Crystal	Space group	System	Functional	Remark	Result
AgP15	P-1	holes	HSE06 with spin–orbit coupling	-	Seebeck coefficient at 600 K (doping 1e+18 per cm³) 652 μV/K; Seebeck coefficient at 600 K (doping 1e+19 per cm³) 454 μV/K; Seebeck coefficient at 600 K (doping 1e+20 per cm³) 258 μV/K; Seebeck coefficient at 600 K (doping 1e+21 per cm³) 66 μV/K
LaAs2	P21/c	electrons	HSE06 with spin–orbit coupling	-	Seebeck coefficient at 600 K (doping 1e+18 per cm³) -166 μV/K; Seebeck coefficient at 600 K (doping 1e+19 per cm³) -333 μV/K; Seebeck coefficient at 600 K (doping 1e+20 per cm³) -164 μV/K; Seebeck coefficient at 600 K (doping 1e+21 per cm³) -48 μV/K
SnAlAgSe4	I-4	holes	r2SCAN with spin–orbit coupling	-	Seebeck coefficient at 600 K (doping 1e+18 per cm³) 707 μV/K; Seebeck coefficient at 600 K (doping 1e+19 per cm³) 510 μV/K; Seebeck coefficient at 600 K (doping 1e+20 per cm³) 327 μV/K; Seebeck coefficient at 600 K (doping 1e+21 per cm³) 175 μV/K
CuIn2PSe2	I-4m2	electrons	r2SCAN with spin–orbit coupling	The undoped crystal's own electrons and holes change the coefficient by 10 μV/K or more up to 10¹⁸ per cm³ at 600 K and up to 10¹⁹ at 900 K, and the second set's often at heavier doping and lower temperature too. Those values hang on the gap, and on giving electrons and holes the same relaxation time. r2SCAN usually makes a gap too narrow	Seebeck coefficient at 600 K (doping 1e+18 per cm³) -110 μV/K; Seebeck coefficient at 600 K (doping 1e+19 per cm³) -94 μV/K
BiSnBS4	P21	electrons	r2SCAN with spin–orbit coupling	-	Seebeck coefficient at 600 K (doping 1e+18 per cm³) -742 μV/K; Seebeck coefficient at 600 K (doping 1e+19 per cm³) -543 μV/K; Seebeck coefficient at 600 K (doping 1e+20 per cm³) -346 μV/K; Seebeck coefficient at 600 K (doping 1e+21 per cm³) -155 μV/K
NiAs-type magnesium selenide	-	electron transport	HSE06 with spin–orbit coupling	-	Seebeck coefficient at 600 K (doping 1e+18 per cm³) -534 μV/K; Seebeck coefficient at 600 K (doping 1e+19 per cm³) -338 μV/K; Seebeck coefficient at 600 K (doping 1e+20 per cm³) -165 μV/K; Seebeck coefficient at 600 K (doping 1e+21 per cm³) -80 μV/K
alpha-silicon nitride	-	electron transport	HSE06 with spin–orbit coupling	-	Seebeck coefficient at 600 K (doping 1e+18 per cm³) -619 μV/K; Seebeck coefficient at 600 K (doping 1e+19 per cm³) -422 μV/K; Seebeck coefficient at 600 K (doping 1e+20 per cm³) -232 μV/K; Seebeck coefficient at 600 K (doping 1e+21 per cm³) -93 μV/K
Ba2TeSe5	Cm	electron transport	r2SCAN with spin–orbit coupling	The undoped crystal's own electrons and holes change the coefficient by 10 μV/K or more up to 10¹⁸ per cm³ at 600 K and up to 10¹⁹ at 900 K, and the second set's often at heavier doping and lower temperature too. Those values hang on the gap, and on giving electrons and holes the same relaxation time. r2SCAN usually makes a gap too narrow. HSE06 gives these bands a gap of 0.99 eV	Seebeck coefficient at 600 K (doping 1e+18 per cm³) -506 μV/K; Seebeck coefficient at 600 K (doping 1e+19 per cm³) -338 μV/K; Seebeck coefficient at 600 K (doping 1e+20 per cm³) -179 μV/K; Seebeck coefficient at 600 K (doping 1e+21 per cm³) -93 μV/K
enargite-type copper selenophosphate	-	electron transport	r2SCAN with spin–orbit coupling	The undoped crystal's own electrons and holes change the coefficient by 10 μV/K or more up to 10¹⁸ per cm³ at 600 K and up to 10¹⁹ at 900 K, and the second set's often at heavier doping and lower temperature too. Those values hang on the gap, and on giving electrons and holes the same relaxation time. r2SCAN usually makes a gap too narrow. HSE06 gives these bands a gap of 1.02 eV	Seebeck coefficient at 600 K (doping 1e+18 per cm³) -287 μV/K; Seebeck coefficient at 600 K (doping 1e+19 per cm³) -306 μV/K; Seebeck coefficient at 600 K (doping 1e+20 per cm³) -188 μV/K; Seebeck coefficient at 600 K (doping 1e+21 per cm³) -89 μV/K
LaAsO3	P21/m	holes	HSE06 with spin–orbit coupling	-	Seebeck coefficient at 600 K (doping 1e+18 per cm³) 731 μV/K; Seebeck coefficient at 600 K (doping 1e+19 per cm³) 533 μV/K; Seebeck coefficient at 600 K (doping 1e+20 per cm³) 337 μV/K; Seebeck coefficient at 600 K (doping 1e+21 per cm³) 151 μV/K
SnIn5Sb3Te	P1	holes	HSE06 with spin–orbit coupling	-	Seebeck coefficient at 600 K (doping 1e+18 per cm³) -39 μV/K; Seebeck coefficient at 600 K (doping 1e+19 per cm³) 265 μV/K; Seebeck coefficient at 600 K (doping 1e+20 per cm³) 142 μV/K; Seebeck coefficient at 600 K (doping 1e+21 per cm³) 48 μV/K
Li2AuIn	F-43m	holes	r2SCAN with spin–orbit coupling	The undoped crystal's own electrons and holes change the coefficient by 10 μV/K or more up to 10²⁰ per cm³ at 300 K, up to 10²¹ at 600 K and up to 10²¹ at 900 K, and the second set's often at heavier doping and lower temperature too. Those values, of which some even have their sign reversed, hang on the overlap, and on giving electrons and holes the same relaxation time. r2SCAN can close a real gap. HSE06 gives these bands no gap	Seebeck coefficient at 600 K (doping 1e+18 per cm³) -1 μV/K; Seebeck coefficient at 600 K (doping 1e+19 per cm³) -1 μV/K; Seebeck coefficient at 600 K (doping 1e+20 per cm³) -1 μV/K; Seebeck coefficient at 600 K (doping 1e+21 per cm³) -1 μV/K
Zn2HgMgS4	I-42m	holes	r2SCAN with spin–orbit coupling	-	Seebeck coefficient at 600 K (doping 1e+18 per cm³) 706 μV/K; Seebeck coefficient at 600 K (doping 1e+19 per cm³) 509 μV/K; Seebeck coefficient at 600 K (doping 1e+20 per cm³) 315 μV/K; Seebeck coefficient at 600 K (doping 1e+21 per cm³) 145 μV/K
Ag3VSe2S2	Cmm2	electrons	r2SCAN with spin–orbit coupling	The undoped crystal's own electrons and holes change the coefficient by 10 μV/K or more up to 10¹⁸ per cm³ at 600 K and up to 10²⁰ at 900 K, and the second set's often at heavier doping and lower temperature too. Those values, of which some even have their sign reversed, hang on the gap, and on giving electrons and holes the same relaxation time. r2SCAN usually makes a gap too narrow. HSE06 gives these bands a gap of 1.57 eV; The electrons are so heavy that they may hop rather than move in bands, which the calculation assumes	Seebeck coefficient at 600 K (doping 1e+18 per cm³) -297 μV/K; Seebeck coefficient at 600 K (doping 1e+19 per cm³) -651 μV/K; Seebeck coefficient at 600 K (doping 1e+20 per cm³) -461 μV/K; Seebeck coefficient at 600 K (doping 1e+21 per cm³) -261 μV/K
Zn2CuCa2P3	P63/mmc	electron transport	r2SCAN with spin–orbit coupling	The undoped crystal's own electrons and holes change the coefficient by 10 μV/K or more up to 10¹⁹ per cm³ at 600 K and up to 10²⁰ at 900 K, and the second set's often at heavier doping and lower temperature too. Those values, of which some even have their sign reversed, hang on the gap, and on giving electrons and holes the same relaxation time. r2SCAN usually makes a gap too narrow. HSE06 gives these bands a gap of 0.88 eV	Seebeck coefficient at 600 K (doping 1e+18 per cm³) -120 μV/K; Seebeck coefficient at 600 K (doping 1e+19 per cm³) -445 μV/K; Seebeck coefficient at 600 K (doping 1e+20 per cm³) -286 μV/K; Seebeck coefficient at 600 K (doping 1e+21 per cm³) -118 μV/K
Cu3TaTe4	P-43m	electrons	r2SCAN with spin–orbit coupling	The undoped crystal's own electrons and holes change the coefficient by 10 μV/K or more up to 10¹⁸ per cm³ at 900 K, and the second set's often at heavier doping and lower temperature too. Those values hang on the gap, and on giving electrons and holes the same relaxation time. r2SCAN usually makes a gap too narrow. HSE06 gives these bands a gap of 1.58 eV	Seebeck coefficient at 600 K (doping 1e+18 per cm³) -693 μV/K; Seebeck coefficient at 600 K (doping 1e+19 per cm³) -495 μV/K; Seebeck coefficient at 600 K (doping 1e+20 per cm³) -298 μV/K; Seebeck coefficient at 600 K (doping 1e+21 per cm³) -112 μV/K